Computed values

| Crystal | Space group | Theory | Remark | Result |
|---|---|---|---|---|
| Li6TaNbO8 | P-1 | PBEsol | - | unit cell volume 147.9 Å³; number of formula units Z 1; volume per atom 9.245 Å³ |
| CdHg2Zn2Se5 | I-4m2 | HSE06 | - | volume of the unit cell (20 atoms) 534.4 Å³ |
| AgAuRb₂Te₂ | No. 12 | optB88-vdW | - | cell volume V 485.2 Å³; number of formula units Z 2 |
| SnGeSc₄Se₈ | No. 160 | PET-MAD-S 1.6 (machine-learned potential) | - | cell volume (hexagonal axes) 1121 Å³; number of atoms in the cell 42 |
| Na₂Si₂O₅ | No. 14 | r2SCAN | - | cell volume (Z = 4) 485.3 Å³ |
| SnWMoSe6 | Cm | r²SCAN+D3(BJ) | - | volume of the conventional unit cell 404.3 Å³; number of atoms in the cell 18 |
| VLi₃O₄ | No. 62 | r²SCAN+U | - | unit-cell volume (Z = 4) 343.4 Å³ |
| MgBa₂H₂O₂ | No. 139 | HSE06 | - | cell volume V 213.1 Å³; number of formula units Z 2; volume per atom 15.22 Å³ |
| MnAl6 | Cmcm | PBEsol | - | unit cell volume 420.3 Å³; number of formula units Z 4 |
| Al₂Ga₂P₃Sb | No. 8 | GAM | - | unit cell volume (16 atoms) 366.6 Å³; volume per atom 22.92 Å³ |
| AlN | No. 187 | LDA | doubtful: it relaxed to a cell whose proportions differ from the given one's by over 8% | cell volume V 44.49 Å³; number of atoms in the cell 4; volume per atom 11.12 Å³ |
| ScPt2Sn | I4/mmm | r2SCAN | - | cell volume V (8 atoms) 141.7 Å³; volume per atom 17.71 Å³ |
| Zn₂TiMg | No. 225 | HSE06 | - | unit-cell volume (16 atoms) 258.4 Å³ |
| CsSnVBr6 | P312 | r²SCAN+U+rVV10 | - | conventional cell volume (9 atoms) 341.4 Å³ |
| RhO₂ | No. 136 | r2SCAN | - | volume of the conventional unit cell (6 atoms) 62.40 Å³ |
| GaTa₂C | No. 166 | HSE12s | - | cell volume V (hexagonal axes) 172.2 Å³; number of atoms in the cell 12 |
| Ga₄InAgTeS₃Se₄ | No. 8 | HSE06 | - | cell volume V (28 atoms) 719.5 Å³ |
| Cr₃B₄ | No. 71 | r²SCAN+rVV10 | - | cell volume V 109.4 Å³; number of atoms in the cell 14 |
| rocksalt ScN | - | PBE | - | cell volume V 92.03 Å³; number of atoms in the cell 8; volume per atom 11.50 Å³ |
| Ni2In-type CoMnGe | - | SevenNet-0 (machine-learned potential) | - | unit-cell volume (Z = 2) 74.23 Å³ |
| MoZr | No. 129 | r2SCAN | - | volume of the conventional unit cell 75.93 Å³; number of formula units Z 2 |
| BiSb₃Se₈ | No. 1 | r²SCAN+D3(BJ) | - | unit cell volume 342.3 Å³; number of formula units Z 1; volume per atom 28.52 Å³ |
| GaSn8Ge | P1 | r2SCAN | - | unit-cell volume (Z = 1) 325.4 Å³ |
| CrTi₄Sb₂ | No. 140 | r2SCAN | - | cell volume V 535.9 Å³; number of formula units Z 4 |
| Nb3B4 | Immm | PET-OMAD-S (machine-learned potential) | - | volume of the unit cell (Z = 2) 144.2 Å³ |
| GaNiCoCr | No. 216 | PBE | - | conventional cell volume (Z = 4) 193.1 Å³ |
| HfSiO₄ | No. 141 | r²SCAN+rVV10 | - | volume of the conventional unit cell (24 atoms) 256.3 Å³; volume per atom 10.68 Å³ |
| Zr₃Hf₂SiCN₃ | No. 44 | PBEsol | - | unit cell volume (20 atoms) 264.1 Å³ |
| PbSn2HgS4 | P2/m | r2SCAN | - | conventional cell volume 192.9 Å³; number of formula units Z 1 |
| TlSe-type InTlTe₂ | No. 140 | r2SCAN | - | conventional cell volume (16 atoms) 545.5 Å³ |
| Pb₂HgCa₄ | No. 166 | r2SCAN | - | unit cell volume (hexagonal axes, 21 atoms) 673.4 Å³ |
| Li₂Rb₂SeTe | No. 99 | PET-MAD-S 1.6 (machine-learned potential) | - | unit cell volume 176.1 Å³; number of formula units Z 1; volume per atom 29.34 Å³ |